Computed values

[r2SCAN + spin-orbit coupling] Rb2CaF4 (I4/mmm): r2SCAN+SOC band gap = 6.79 eV
[r2SCAN meta-GGA] FrRbLuInI6 (F-43m): theoretical density = 4.573 g/cm³, mean nearest-neighbour distance = 3.295 Å, lattice constant a = 12.55 Å, Fr–neighbour distance averaged over the 12 closest atoms = 4.439 Å, Rb–neighbour distance averaged over the 12 closest atoms = 4.439 Å
[r2SCAN+rVV10] Ba2PtAl (R3m): hydrostatic bulk modulus = 16.0 GPa
[HSE06 hybrid DFT] ytterbium(II) iodide (Pnnm), under +3.6% shear between [001] and [100] (remark: doubtful: two programs disagree under PBEsol; 4f levels left out): computed energy band gap = 4.64 eV
[r2SCAN+U+rVV10] Na4MnCl6F (I-4m2): energy above the hull (EAH) = 128 meV/atom, theoretical density = 2.16 g/cm³
[r2SCAN+rVV10] C24H30N6O6S2 (P-1): mean C Bader volume = 10.3 Å^3, mean H Bader volume = 5.1 Å^3, mean O Bader volume = 17.7 Å^3, mean N Bader volume = 16.7 Å^3, mean S Bader volume = 5.1 Å^3
[r2SCAN meta-GGA] Nb3Fe10Ga7 (Immm): theoretical density = 8.26 g/cm³, decomposition energy ΔEd (compound minus competing phases) = 144 meV/atom, atomization energy per atom = 4.37 eV per atom, total density of states (TDOS) at EF = 0.44 per eV per atom
[r2SCAN meta-GGA] gadolinium pyrosilicate (P-1), T/K = 300: 3rd-order/2nd-order force ratio in percent for thermal displacements with classical statistics = 13, 4ph percentage of the scattering rate of heat-carrying modes = 12, percentage of lattice thermal conductivity from wave-like tunnelling = 25
[r2SCAN meta-GGA] calcium tartrate (C222_1): Froehlich coupling parameter of the electron polaron = 6.48, hole Fröhlich coupling constant = 7.14, mean energy of the longitudinal polar phonons = 57 meV
[r2SCAN meta-GGA] barium hydroxychloride (Pnma): second-order elastic constant C11 = 77.8 GPa, second-order elastic constant C12 = 28.5 GPa, second-order elastic constant C13 = 27.0 GPa, second-order elastic constant C22 = 66.1 GPa, second-order elastic constant C23 = 49.1 GPa, second-order elastic constant C33 = 44.6 GPa
[PET-OMat-S (machine-learned potential)] Rh3CuGa2 (P-3m1): formation energy = -0.51 eV per atom
[HSE06 hybrid DFT] Sr2Pd6Ge (Fm-3m): computed energy band gap = 0.00 eV
[r2SCAN+rVV10 with HSE06 band edges] Pa-3 PtP2(100) on Pnma LaYO3(100): Ev(PtP2) - Ev(LaYO3) = 2.53 eV, Ec(PtP2) - Ec(LaYO3) = -2.07 eV
[MACE-MPA-0 (machine-learned potential)] Zn5S2Se2Te (R3m), +3% biaxial strain parallel to (10-10), zero out-of-plane strain (remark: without LO-TO splitting): ω_max(Γ) = 276 cm^-1
[PET-MAD, in a cluster expansion on structures that the potential relaxed and DFT didn't] ordered Mg0.75Zn0.25O (Pmn2_1), pair: Mg Zn: antisite fraction at 1000 K from an MLIP-based cluster expansion = 75 %, ordering energy ΔE_ord (CE trained on ML potential energies) = 1 meV/atom
[HSE03+SOC] fluorite-type PtIn2, uniaxial strain ε = +2.25% along [110]: lowest optical-branch frequency at the BZ center (negative for an imaginary mode) = 129.1 cm^-1
[r2SCAN+rVV10] SnS2(0001) with a Tm(0001) overlayer (remark: this method failed a lab check: work of separation): separation work = 4.42 J/m²
[r2SCAN meta-GGA] BaH2P2O6·2H2O (C2221): mh* along a = 0.99 mₑ, effective mass of holes in the b direction = 41 mₑ
[DFT (PBEsol)] ZrS (P4/nmm): electronic DOS in a window of about ±0.2 eV centered on the Fermi energy = 0.662 states/eV per atom, average Fermi velocity = 5.034 10⁵ m/s
[r2SCAN meta-GGA] Co2AlSi (Fm-3m), (110) slab, slab thickness = 3.9 Å: magnetic moment = 0.52 Bohr magnetons per atom
[r2SCAN meta-GGA] Ag9ZnIn2 (P4/mmm): Ag 4d PDOS at EF (states/eV/Ag atom) = 0.037, Zn 3d PDOS at EF (states/eV/Zn atom) = 0.004, In 5s PDOS at EF (states/eV/In atom) = 0.091, In 5p PDOS at EF (states/eV/In atom) = 0.52
[TASK] HfSeS2 (P2_1/m): computed Eg,dir^TASK − Eg,fund^TASK = 0.08 eV
[r2SCAN+rVV10] Mg3ZnSe4 (P-43m): minimum Zn–Se interatomic distance = 2.47 Å, minimum Mg–Se interatomic distance = 2.56 Å
[r2SCAN+rVV10] Cs6AuBr2Cl3 (C2/m): minimum Cs–Cl interatomic distance = 3.47 Å, minimum Cs–Au interatomic distance = 3.58 Å, minimum Cs–Br interatomic distance = 3.59 Å